Simulation summary

compound & space group & functional & remark & result \\
\hline
FeP$_3$O$_9$ & Cc, No. 9 & r2SCAN+U & - & cell volume V (Z = 12) 1913 Å³ \\
AgGaO$_2$ & I$\bar{4}$2d, No. 122 & DFT-r2SCAN & - & conventional cell volume (16 atoms) 217.7 Å³ \\
ThTiN2 & Cmcm & DFT-r2SCAN & - & unit cell volume 237.6 Å³; number of formula units Z 4 \\
normal spinel Mg$_2$TiO$_4$ & Fd$\bar{3}$m, No. 227 & AM05 & - & volume of the unit cell 593.6 Å³; number of formula units Z 8; volume per atom 10.60 Å³ \\
ScNi$_2$P$_2$ & I4/mmm, No. 139 & DFT-r2SCAN & - & volume of the conventional unit cell (Z = 2) 129.1 Å³; volume per atom 12.91 Å³ \\
K$_2$AgBr$_5$ & I4mm, No. 107 & DFT-PBEsol & - & volume of the conventional unit cell (16 atoms) 509.9 Å³ \\
SnSe$_2$ & P$\bar{4}$m2, No. 115 & rev-vdW-DF2 & - & unit cell volume (3 atoms) 90.82 Å³ \\
BiSbTe$_3$ & R3m, No. 160 & CHGNet 0.3.0+D3(BJ) (machine-learned potential) & - & unit cell volume (hexagonal axes, Z = 3) 487.3 Å³ \\
Ti$_3$PbO & Cmcm, No. 63 & SevenNet-0 (machine-learned potential) & doubtful: it relaxed to a cell whose proportions differ from the given one's by over 8% & unit cell volume 310.6 Å³; number of atoms in the cell 20 \\
ScHfMn$_4$ & F$\bar{4}$3m, No. 216 & DFT-r2SCAN & - & unit cell volume (24 atoms) 384.5 Å³ \\
YB$_2$C$_2$ & I4/mcm, No. 140 & DFT-PBEsol & - & conventional cell volume (20 atoms) 199.7 Å³ \\
HgInPSe & R3m & DFT (LDA) & - & unit cell volume (hexagonal axes, 12 atoms) 313.3 Å³; volume per atom 26.11 Å³ \\
YScSn & I4/mmm, No. 139 & DFT-PBE & - & unit cell volume 320.3 Å³; number of formula units Z 4; volume per atom 26.70 Å³ \\
Rb$_2$SrPb$_2$Se$_4$ & C2/m, No. 12 & DFT-r2SCAN & - & cell volume 630.0 Å³; number of atoms in the cell 18 \\
YRu$_2$P$_2$ & Fmmm, No. 69 & r2SCAN+rVV10 & - & volume of the unit cell (Z = 4) 308.5 Å³ \\
NpCuPO & P4/nmm, No. 129 & PET-OMat-S (machine-learned potential) & - & volume of the unit cell (8 atoms) 116.3 Å³ \\
Ca4Ga6O13 & I-43m & DFT-r2SCAN & - & cell volume (Z = 2) 726.5 Å³ \\
TaW3O8 & Pmmm & DFT-PBE & - & unit-cell volume 137.3 Å³; number of formula units Z 1; volume per atom 11.44 Å³ \\
TlBiMoO$_6$ & Fmm2, No. 42 & r2SCAN+U & - & unit cell volume 534.2 Å³; number of formula units Z 4 \\
BaSr$_2$Ti$_2$GeO$_9$ & P4/mmm, No. 123 & r2SCAN+rVV10 & - & unit cell volume (15 atoms) 177.4 Å³ \\
Ca$_2$Cu$_6$As$_5$ & I4/mmm, No. 139 & DFT-r2SCAN & - & volume of the unit cell 443.0 Å³; number of formula units Z 2 \\
Ta3WB3 & R3m & MACE-MPA-0 (machine-learned potential) & - & unit cell volume (hexagonal axes) 268.9 Å³; number of atoms in the cell 21; volume per atom 12.80 Å³ \\
La$_2$PtSe & P6$_3$/mmc, No. 194 & DFT-PBEsol & - & conventional cell volume (8 atoms) 221.3 Å³ \\
GeSi$_4$C$_5$ & I$\bar{4}$, No. 82 & GFN1-xTB (tight binding) & - & cell volume V 229.2 Å³; number of formula units Z 2; volume per atom 11.46 Å³ \\
SrPbSn$_2$O$_6$ & I$\bar{4}$2m, No. 121 & SevenNet-l3i5 (machine-learned potential) & - & unit cell volume (20 atoms) 277.5 Å³ \\
KLiAlF5 & C2/c & DFT-PBE & - & unit cell volume (32 atoms) 432.3 Å³; volume per atom 13.51 Å³ \\
brannerite-type CdV$_2$O$_6$ & - & r2SCAN+D4 & - & conventional cell volume 211.9 Å³; number of formula units Z 2 \\
HfGeO$_4$ & I4$_1$/amd, No. 141 & DFT-PBEsol & - & unit-cell volume (Z = 4) 275.9 Å³ \\
Mg$_5$Ag$_2$ & Ibam, No. 72 & DFT-r2SCAN & - & cell volume 567.0 Å³; number of formula units Z 4 \\
K$_4$MnPtF$_{12}$ & R$\bar{3}$m, No. 166 & DFT-PBE & - & conventional cell volume (hexagonal axes, 54 atoms) 899.8 Å³ \\
Al$_2$PAs & P$\bar{4}$m2, No. 115 & DFT-PBEsol & - & volume of the unit cell 86.81 Å³; number of formula units Z 1 \\
MgCdZn$_3$Te$_5$ & R3m, No. 160 & r2SCAN+rVV10 & - & unit cell volume (hexagonal axes) 912.2 Å³; number of formula units Z 3 \\